With DFT-r2SCAN, we obtain for rhombohedral ScYB2N4 (R-3m, no. 166) a conventional cell volume (hexagonal axes, Z = 3) of 310.6 Å³ and a volume per atom of 12.94 Å³.
With PET-OMAD-S (machine-learned potential), we obtain for trigonal Al2ScSi2 (P-3m1, no. 164) a conventional cell volume (5 atoms) of 90.42 Å³.
With DFT (LDA), we obtain for cubic PdGeAs (F-43m, no. 216) a unit-cell volume of 213.7 Å³, a number of formula units Z of 4 and a volume per atom of 17.81 Å³.
With DFT-PBEsol, we obtain for cubic VRbN2 (Fd-3m, no. 227) a cell volume (32 atoms) of 556.8 Å³.